Computed values

Q: What does r2SCAN with HSE06 band edges give for F on O's site in La2ScAlO6 (P21/c) (site 4e at 0.19 0.01 0.26, in the growth that favours it most) (remark: further charges may be stable)?
A: The defect formation energy of the +1 charge state for EF at the valence band edge is -3.60 eV.

Q: What does r2SCAN with HSE06 band edges give for a Te_{i} center in La2O2Te (I4/mmm, tetragonal) (in the growth that favours it most)?
A: The defect formation energy of the +2 charge state for EF at the valence band edge is 0.93 eV, the defect formation energy of the +1 charge state for EF at the valence band edge is 1.52 eV and the defect formation energy of the 0 charge state for EF at the valence band edge is 2.22 eV.

Q: What does r2SCAN with HSE06 band edges give for a V_{Ba} center in BaSi2-type BaGe2 (site 4c at 0.01 0.25 0.19, in the growth that favours it most) (remark: further charges may be stable)?
A: The defect formation energy of the -2 charge state for EF at the valence band edge is 2.79 eV.

Q: What does r2SCAN with HSE06 band edges give for O vacancy in Bi2Ti4O11 (C2/m) (site 4i at 0.06 0 0.67, in the growth that favours it most) (remark: further charges may be stable; By its imaginary polar vibration the perfect crystal would distort at 0 K, and these numbers are for the undistorted form)?
A: The defect formation energy of the +2 charge state for EF at the valence band edge is -3.50 eV, the defect formation energy of the +1 charge state for EF at the valence band edge is -0.38 eV and the defect formation energy of the 0 charge state for EF at the valence band edge is 2.27 eV.

Task: estimate the r2SCAN with HSE06 band edges result for O on Te's site in PtSnTe (Pca21) (in the growth that favours it most).
Answer: defect formation energy of the 0 charge state for EF at the valence band edge 2.62 eV

Task: estimate the r2SCAN with HSE06 band edges result for interstitial H in SrCaSi (Pnma) (in the growth that favours it most) (remark: further charges may be stable).
Answer: defect formation energy of the +1 charge state for EF at the valence band edge 0.28 eV and defect formation energy of the -1 charge state for EF at the valence band edge 1.21 eV

Q: What does r2SCAN with HSE06 band edges give for a P_{S} center in CuPt2S4 (P2/m, monoclinic) (site 4o at 0.28 0.27 0.23, in the growth that favours it most)?
A: The defect formation energy of the 0 charge state for EF at the valence band edge is 1.73 eV and the defect formation energy of the -1 charge state for EF at the valence band edge is 1.76 eV.

Q: What does r2SCAN with HSE06 band edges give for a F_{Se} center in SrCuSeF (P4/nmm, tetragonal) (in the growth that favours it most)?
A: The defect formation energy of the +1 charge state for EF at the valence band edge is 1.38 eV and the defect formation energy of the -1 charge state for EF at the valence band edge is 3.48 eV.